Computed values

Formula	Space group	Functional	Result
CuZnGa	F-43m	r2SCAN	Im ε_inter at ħω = 3 eV 13; Im ε_inter at ħω = 5 eV 3.5
NbMnCoIr	Pmmm	r2SCAN	Im ε_inter at ħω = 3 eV 25; Im ε_inter at ħω = 5 eV 12
La2AuGa3Al4	P-4m2	r2SCAN	Im ε_inter at ħω = 0.5 eV 71; Im ε_inter at ħω = 0.75 eV 55; Im ε_inter at ħω = 1 eV 50; Im ε_inter at ħω = 1.25 eV 41; Im ε_inter at ħω = 1.5 eV 33; Im ε_inter at ħω = 2 eV 28